Simulation summary

According to PBE, TaZr2C2N (space group No. 156) has a theoretical band gap of 0.00 eV. According to PBE0@PBE, Ga2O3 (space group No. 148) (+2.4% strain along [0001], no Poisson relaxation) has a theoretical band gap of 4.95 eV. When unstrained Ga2O3 (β, C2/m) is measured, the band gap is 4.6 eV. According to HSE06, K2PtS2 (space group Immm) has a theoretical band gap of 2.38 eV. According to HSE06, CsZnInF6 (space group No. 74) has a theoretical band gap of 5.43 eV. According to HSE06@PBE, antifluorite K2O (space group Fm-3m) has a theoretical band gap of 3.38 eV. At the PBE level, K3I2 (space group P-3m1) shows a theoretical band gap of 0.00 eV. At the r2SCAN level, Zr2B (space group No. 166) shows a theoretical band gap of 0.00 eV. According to PBEsol, AlNbO4 (space group No. 15) has a theoretical band gap of 2.64 eV. According to PBE, a (010)-oriented IrPtGe2 surface (space group No. 26) (12.6 Å thick layer) has a theoretical band gap of 0.00 eV. According to DD-r2SCANH with spin-orbit coupling, CuAuH2S2 (space group No. 13) has a theoretical band gap of 2.66 eV. At the r2SCAN level, MgTiO2 (space group R3m) shows a theoretical band gap of 1.07 eV. According to DD-r2SCANH with spin-orbit coupling, SrSnSe2 (space group C2/c) has a theoretical band gap of 1.27 eV. At the GW (G0W0@PBE) level, zinc blende AlP (under biaxial strain of -4.5% in the (001) plane, other dimensions fixed) shows a theoretical band gap of 1.96 eV. Experimentally, unstrained AlP (F-43m) has a band gap of 2.45 eV (300 K). According to HSE06, AgCu3TiSe4 (space group No. 215) has a theoretical band gap of 2.27 eV. According to GW (G0W0@r2SCAN), KZn(CO3)F (space group No. 188) has a theoretical band gap of 7.77 eV. At the LDA+U level, rutile TiO2 (space group No. 136) (under biaxial strain of +2.4% in the (100) plane, other dimensions fixed) shows a theoretical band gap of 1.97 eV. In the lab, unstrained TiO2 (rutile, P42/mnm) shows a band gap of 3.0 eV. According to r2SCAN, LiTaMoO6 (space group No. 113) has a theoretical band gap of 2.67 eV. At the DD-RSH-CAM level, CaBeSiO4 (space group No. 82) shows a theoretical band gap of 9.79 eV. At the GW (G0W0@PBE) level, B1 CaS shows a theoretical band gap of 4.04 eV. In experiments on it, the band gap is 4.4 eV (indirect). According to HSE06, Li2Al2TeO7 (space group R32) has a theoretical band gap of 3.58 eV. At the HSE06 level, RbAuF4 (space group No. 12) shows a theoretical band gap of 4.89 eV. At the HSE06 level, K2GaAlSi2 (space group No. 187) shows a theoretical band gap of 0.80 eV. At the HSE06 level, Bi3Se4Br (space group No. 11) shows a theoretical band gap of 1.49 eV. At the r2SCAN level, K2CaF4 (space group No. 139) shows a theoretical band gap of 6.74 eV. At the GW (G0W0@PBE) level, HgF2 (space group Fm-3m) (at 6 GPa) shows a theoretical band gap of 2.61 eV. According to PBE0@PBE, 2H-SiC (under biaxial strain of +1% in the (0001) plane, other dimensions fixed) has a theoretical band gap of 3.97 eV. When unstrained SiC (2H, P63mc) is measured, the band gap is 3.3 eV. According to r2SCAN, Li2MgTl (space group No. 216) has a theoretical band gap of 0.00 eV. According to HSE06, BaBeSi2O6 (space group No. 1) has a theoretical band gap of 6.87 eV. At the HSE06 level, Tl3OBr (space group No. 221) shows a theoretical band gap of 0.00 eV. At the PBEsol level, L21 Ni2MnSn (under biaxial strain of +1.6% in the (111) plane) shows a theoretical band gap of 0.00 eV. At the DD-RSH-CAM with spin-orbit coupling level, w-BAs shows a theoretical band gap of 1.68 eV. As measured, BAs (zincblende, F-43m) has a band gap of 1.82 eV. According to HSE06, RbK3Pt2C4 (space group P21/m) has a theoretical band gap of 1.68 eV.